DFT results

With PET-OMAD-S (machine-learned potential), we obtain for Hf2PdAg3 (space group P4mm, tetragonal) a cell volume of 105.4 Å³ and a number of atoms in the cell of 6.
With SCAN, we obtain for SiI2F2 (space group Fmm2, orthorhombic) a cell volume of 638.0 Å³, a number of atoms in the cell of 20 and a volume per atom of 31.90 Å³.
With r2SCAN meta-GGA, we obtain for BaPtSn (space group P-6m2, hexagonal) a cell volume of 90.43 Å³, a number of atoms in the cell of 3 and a volume per atom of 30.14 Å³.
Calculations on Hf4Zr2Sn3N4 (space group P-6m2, hexagonal) with r2SCAN meta-GGA yield a cell volume (Z = 1) of 207.2 Å³.
With MACE-MPA-0 (machine-learned potential), we obtain for V4AuAlGe2 (space group P-6m2, hexagonal) a cell volume (Z = 1) of 120.5 Å³ and a volume per atom of 15.06 Å³.
With r2SCAN meta-GGA, we obtain for Zr6CrSi2 (space group P-62m) a cell volume (Z = 1) of 179.4 Å³.
Calculations on Co3Se4O10Cl2 (space group C2/m, monoclinic) with r²SCAN+U yield a cell volume of 570.4 Å³ and a number of formula units Z of 2.
Calculations on La2InTe (space group Cmcm) with GGA-PBEsol yield a cell volume (16 atoms) of 516.1 Å³.
With r²SCAN+rVV10, we obtain for Ta8Nb8InSe6S (space group Cm) a cell volume of 885.6 Å³ and a number of atoms in the cell of 48.
With r2SCAN meta-GGA, we obtain for CsRb2NbSe3Te (space group Cm, monoclinic) a cell volume of 642.1 Å³ and a number of formula units Z of 2.
With PBEsol+D3(BJ), we obtain for beta-HgS (space group F-43m) a cell volume (8 atoms) of 201.8 Å³.
Calculations on HgSn3SbAs (space group P21/m, monoclinic) with r2SCAN meta-GGA yield a cell volume (Z = 2) of 323.3 Å³ and a volume per atom of 26.94 Å³.
With PET-OMAD-S (machine-learned potential), we obtain for MgAlInTiN4 (space group P3m1, trigonal) a cell volume of 96.09 Å³, a number of formula units Z of 1 and a volume per atom of 12.01 Å³.
Calculations on Ge2Sb2S2Te3 (space group Cm) with GGA-PBEsol yield a cell volume (18 atoms) of 496.1 Å³.
Calculations on Mn2Fe3Pt4Ni3 (space group Amm2, orthorhombic) with GGA-PBE yield a cell volume of 320.7 Å³ and a number of atoms in the cell of 24.
With r2SCAN meta-GGA, we obtain for Co4GeP3 (space group Pm, monoclinic) a cell volume (Z = 1) of 92.96 Å³.
With rev-vdW-DF2, we obtain for AgNb2Br2F12 (space group P-1, triclinic) a cell volume of 294.1 Å³ and a number of atoms in the cell of 17.
Calculations on PbO (space group C2/c, monoclinic) with r²SCAN+rVV10 yield a cell volume of 909.6 Å³, a number of atoms in the cell of 48 and a volume per atom of 18.95 Å³.
With HSE06 hybrid DFT, we obtain for ZnNi4O8 (space group R-3m) a cell volume (hexagonal axes) of 410.7 Å³ and a number of formula units Z of 3.
Calculations on HfTaMo4 (space group Cmmm, orthorhombic) with r2SCAN meta-GGA yield a cell volume (Z = 2) of 201.0 Å³ and a volume per atom of 16.75 Å³.
Calculations on Y2BiO2 (space group I4/mmm, tetragonal) with MACE-MPA-0 (machine-learned potential) yield a cell volume (10 atoms) of 205.4 Å³ and a volume per atom of 20.54 Å³.
With r2SCAN meta-GGA, we obtain for Mg13Al14 (space group Im-3m, cubic) a cell volume of 1028 Å³, a number of formula units Z of 2 and a volume per atom of 19.03 Å³.
Calculations on PtFe (space group Pm-3m, cubic) with GGA-PBE (remark: not the ground state) yield a cell volume of 28.77 Å³ and a number of atoms in the cell of 2.
Calculations on MoSb7As24Te48 (space group Cm) with r²SCAN+rVV10 yield a cell volume of 4976 Å³ and a number of atoms in the cell of 160.